{"formula": "CuInGa₄Te₈", "sg": "P4̄2m", "xc": "r2SCAN+rVV10", "rigidity modulus [GPa]": 20.8, "tensile modulus [GPa]": 52.7, "Poisson's ratio": 0.27, "ρ_calc [g/cm3]": 5.74, "bulk modulus (K) [GPa]": 37.5, "universal elastic anisotropy index": 0.92}
{"formula": "Rb2CrH5", "sg": "P4/mmm", "xc": "r²SCAN", "net magnetization [μB/atom]": 0.0}
{"formula": "CuIn₄", "sg": "Pm3̄m", "xc": "r²SCAN", "average volume per atom [Å³ per atom]": 26}
{"formula": "Cu₂ZnTiS₄", "sg": "I4̄2m", "case": "electron carriers", "xc": "r2SCAN with spin–orbit coupling", "remark": "The undoped crystal's own electrons and holes change the coefficient by 10 μV/K or more up to 10¹⁸ per cm³ at 600 K and up to 10¹⁹ at 900 K, and the second set's often at heavier doping and lower temperature too. Those values hang on the gap, and on giving electrons and holes the same relaxation time. r2SCAN usually makes a gap too narrow. HSE06 gives these bands a gap of 1.64 eV", "thermopower S with 1e+18 carriers/cm³ at 900 K [μV/K]": -192, "thermopower S with 1e+19 carriers/cm³ at 900 K [μV/K]": -391, "thermopower S with 1e+20 carriers/cm³ at 900 K [μV/K]": -311, "thermopower S with 1e+21 carriers/cm³ at 900 K [μV/K]": -141}
{"formula": "ScCo", "sg": "Pm3̄m", "xc": "r²SCAN", "Re(ε) at 633 nm": 4.3, "imaginary permittivity ε″ at 633 nm": 18}
{"formula": "Rh₈In", "sg": "I4/mmm", "xc": "r²SCAN", "interband part of Im ε(ω) at a photon energy of 3 eV": 15, "interband part of Im ε(ω) at a photon energy of 5 eV": 5.0}
{"formula": "hexagonal WN(0001) on an α-BiTaO₄(010) substrate", "xc": "r2SCAN+rVV10", "remark": "this method failed a lab check: work of separation", "ideal work of separation (W_sep) [J/m^2]": 0.74}
{"formula": "SrBi₂O₆", "sg": "P3̄1m", "case": "(101̄0) biaxial strain, ε = +4.5%", "xc": "GGA-PBEsol", "wavenumber of the lowest-lying optical phonon at the Brillouin zone centre (negative if imaginary) [cm^-1]": 72.10}